Computed values

1. SrCu2(BO3)2 (I4/mcm): r2SCAN Pugh's ratio B/G 2.60, P-wave velocity VP 5.65 km/s, sound velocity vT (shear mode) 2.85 km/s, Debye-averaged speed of sound 3.19 km/s, Debye characteristic temperature 412 K, κL,min 1.2 W m⁻¹ K⁻¹
2. hexagonal Ta4AlC3(0001)/X1-La2SiO5(010) junction: r2SCAN+rVV10 shortest interatomic distance across the interface 1.80 Å, potential step due to the interface dipole 1.56 eV
3. C18H14Cl4CuN4O10 (P-1): r2SCAN+rVV10 shifted to the HSE06 gap long-wavelength index of refraction 1.91, electronic contribution to the dielectric constant 3.66, index of refraction n for 589 nm light 2.11, birefringence Δn at long wavelengths 0.628, Δn at 589 nm 0.813, direct absorption edge (α = 1 μm⁻¹) 2.20 eV
4. Y4NiTe3 (Cmmm): r2SCAN+rVV10 ⟨V_Bader⟩(Y) 17.1 Å³, ⟨V_Bader⟩(Ni) 32.0 Å³, ⟨V_Bader⟩(Te) 40.3 Å³
5. Sn3W(PO4)6 (R3), at 300 kelvin: r2SCAN heat capacity at constant volume (Cv) 1.93 MJ/(m³ K)
6. Nb3SnC (Cmcm): PET-OMat-S (machine-learned potential) ΔHf -0.38 eV atom⁻¹
7. LaSc2In2N5 (C2/m): PET-OMAD-S (machine-learned potential) VRH shear modulus G 74.09 GPa, Young's modulus (Voigt–Reuss–Hill average) 190.2 GPa, Poisson's ratio (Voigt–Reuss–Hill average) 0.284, aggregate compressional wave velocity VP 6.032 km/s, polycrystalline shear wave velocity 3.316 km/s, θD from the mean sound velocity 467.7 K
8. ScCu2Al3 (P6/mmm): r2SCAN (remark: metallic, and in good metals electrons carry most of the heat) Pugh's ratio B/G 1.37, P-wave velocity VP 7.00 km/s, sound velocity vT (shear mode) 4.26 km/s, Debye-averaged speed of sound 4.71 km/s, Debye characteristic temperature 561 K, κL,min 1.4 W m⁻¹ K⁻¹
9. V6O13 (hexavanadium tridecaoxide) (C2/m): SCAN ΔHf -2.63 eV atom⁻¹ [experiment: formation enthalpy = -4456 kJ/mol, or -2.4307 eV/atom (298 K)]
10. Sr4SmAsS4 (I4/m): r2SCAN+rVV10 (remark: 4f moments left out) magnetic moment 0.00 μB/atom
11. V3Pd4 (P6/mmm): r2SCAN real part ε1 of the complex permittivity for 633 nm light -3.8, imaginary dielectric function ε2(633 nm) 25
12. Sr3(BO3)2 (strontium orthoborate) (R-3c), at 300 kelvin: r2SCAN κL along a 1.3 W m⁻¹ K⁻¹, lattice thermal conductivity along [010] 1.3 W m⁻¹ K⁻¹
13. La2Ru2Zn15 (R-3m): r2SCAN Drude plasma energy ħΩ_p 2.60 eV, rms Fermi velocity ⟨v_F²⟩^(1/2) 3.97 ×10⁵ m/s, ρλ 31.6 ×10⁻¹⁶ Ω m², minimum plasma frequency 2.23 eV, largest principal value of ωp 3.23 eV, figure of merit ρλ along the optimal transport axis 21.9 ×10⁻¹⁶ Ω m²
14. I-42d CuGaS2(110) on F-43m ZnS(110): r2SCAN+rVV10 with HSE06 band edges valence band offset (CuGaS2 relative to ZnS) 0.92 eV
15. AlSb(110) with an YSb overlayer: r2SCAN with HSE06 band edges (remark: this method failed a lab check: a barrier's change between two contacts on one III–V crystal; this method failed a lab check: a barrier's change between two nitrides or other such compounds on Si or Ge) n-type barrier height 1.10 eV, p-type barrier height 0.473 eV
16. NiCoCrO4 (P4_122): r2SCAN+U O 2p orbital occupancy per atom 5.1, occupied O 2p band center relative to the valence band maximum -4.11 eV